Simulation summary

r2SCAN meta-GGA predicts that Na$_{6}$CdGe$_{2}$ (space group No. 12) has a volume of the unit cell (Z = 2) of 469.8 Å³ and a volume per atom of 26.10 Å³. r2SCAN meta-GGA predicts that Mg$_{4}$Pt$_{2}$InSi (space group No. 187) has a volume of the unit cell (Z = 1) of 146.4 Å³ and a volume per atom of 18.30 Å³. PET-OMAD-S (machine-learned potential) gives Y$_{2}$Ni$_{2}$O$_{7}$ (space group No. 227) a volume of the conventional unit cell of 933.5 Å³, a number of atoms in the cell of 88 and a volume per atom of 10.61 Å³. r2SCAN meta-GGA predicts that Fr$_{2}$VOF$_{5}$ (space group No. 107) has a cell volume of 386.7 Å³, a number of formula units Z of 2 and a volume per atom of 21.48 Å³.